Simulation summary

Calculations on FeCo2B in Pnma with r2SCAN+SOC yield a Co orbital magnetic moment (spin quantization axis along c) of 0.052 μB and a Co orbital moment for magnetization along the b axis of 0.052 μB. Calculations on HfCoRhCu in Pmmm with r2SCAN+SOC yield an orbital magnetic moment of cobalt with spins along the a axis of 0.045 μB, an orbital magnetic moment of rhodium with spins along the a axis of 0.010 μB, a Co orbital moment for magnetization along the b axis of 0.062 μB and a Rh orbital moment for magnetization along the b axis of 0.010 μB. Calculations on SrMnNiP2 in I-4m2 with r2SCAN+SOC yield a Ni orbital magnetic moment (spin quantization axis along c) of 0.029 μB and an orbital magnetic moment of phosphorus with spins along the a axis of 0.000 μB. Calculations on Li3SrFeN3 in R-3 with r2SCAN+SOC yield a Fe orbital magnetic moment (spin quantization axis along c) of -0.015 μB and an orbital magnetic moment of nitrogen with spins along the a axis of 0.001 μB. Calculations on Sc4Co2NiIr in R-3m with r2SCAN+SOC yield a Ni orbital magnetic moment (spin quantization axis along c) of 0.037 μB, an orbital magnetic moment of nickel with spins along the a axis of 0.038 μB and an orbital magnetic moment of iridium with spins along the a axis of 0.035 μB. With r2SCAN+SOC, we obtain for KVP2S7 in C2 a V orbital moment for magnetization along the b axis of -0.028 μB. With r2SCAN+SOC, we obtain for Sr2CeCrO6 in P21/c a Ce orbital moment for magnetization along the b axis of -0.008 μB and a Cr orbital moment for magnetization along the b axis of -0.034 μB. Calculations on Mn3PdPt4 in Cmmm with r2SCAN+SOC yield a Pd orbital magnetic moment (spin quantization axis along c) of 0.005 μB. With r2SCAN+SOC, we obtain for VMnAs in Pnma a V orbital moment for magnetization along the b axis of -0.028 μB and an orbital magnetic moment of vanadium with spins along the a axis of -0.026 μB. With r2SCAN+SOC, we obtain for MnCo3Ir12 in P4/mmm a Mn orbital magnetic moment (spin quantization axis along c) of 0.074 μB and an orbital magnetic moment of manganese with spins along the a axis of 0.079 μB. Calculations on CrAsTe in P213 with r2SCAN+SOC yield an orbital magnetic moment of chromium with spins along the a axis of -0.012 μB. With r2SCAN+SOC, we obtain for TiCu9In2 in R-3m an orbital magnetic moment of titanium with spins along the a axis of -0.018 μB. Calculations on NiRh6Zn in C2/m with r2SCAN+SOC yield a Ni orbital moment for magnetization along the b axis of 0.053 μB. Calculations on TiFe2Pd9 in P4/mmm with r2SCAN+SOC yield a Ti orbital magnetic moment (spin quantization axis along c) of 0.002 μB and an orbital magnetic moment of titanium with spins along the a axis of 0.005 μB. Calculations on Co2RhIr9 in P4/mmm with r2SCAN+SOC yield an orbital magnetic moment of rhodium with spins along the a axis of 0.022 μB and a Rh orbital magnetic moment (spin quantization axis along c) of -0.007 μB. Calculations on HfTa2Fe9 in R-3m with r2SCAN+SOC yield a Hf orbital magnetic moment (spin quantization axis along c) of -0.025 μB and a Ta orbital magnetic moment (spin quantization axis along c) of -0.037 μB. Calculations on Zr6CrSn2 in P-62m with r2SCAN+SOC yield a Cr orbital moment for magnetization along the b axis of -0.034 μB and an orbital magnetic moment of chromium with spins along [210] of -0.035 μB. With r2SCAN+SOC, we obtain for BaMnRhO6 in P312 an O orbital magnetic moment (spin quantization axis along c) of 0.005 μB and an orbital magnetic moment of oxygen with spins along [1 −1 0] of 0.003 μB. Calculations on TaFeNi2 in P4/mmm with r2SCAN+SOC yield a Ta orbital magnetic moment (spin quantization axis along c) of -0.038 μB, a Fe orbital magnetic moment (spin quantization axis along c) of 0.060 μB, a Ni orbital magnetic moment (spin quantization axis along c) of 0.005 μB, an orbital magnetic moment of tantalum with spins along the a axis of -0.026 μB and an orbital magnetic moment of nickel with spins along the a axis of 0.007 μB. With r2SCAN+SOC, we obtain for NbV2Ga in P4/mmm a V orbital magnetic moment (spin quantization axis along c) of -0.025 μB and an orbital magnetic moment of vanadium with spins along the a axis of -0.028 μB. With r2SCAN+SOC, we obtain for Li2CrCl4 in C2/m a Cr orbital moment for magnetization along [−0.53 0 1] of -0.027 μB. With r2SCAN+SOC, we obtain for VRh in Cmmm a V orbital moment for magnetization along the b axis of -0.002 μB and a V orbital magnetic moment (spin quantization axis along c) of -0.001 μB. Calculations on TiVSe2I2 in Imm2 with r2SCAN+SOC yield a Ti orbital moment for magnetization along the b axis of -0.011 μB, a V orbital moment for magnetization along the b axis of 0.004 μB and an orbital magnetic moment of titanium with spins along the a axis of -0.002 μB. With r2SCAN+SOC, we obtain for MnScSe3 in R-3 a Sc orbital magnetic moment (spin quantization axis along c) of -0.002 μB and an orbital magnetic moment of scandium with spins along the a axis of -0.002 μB.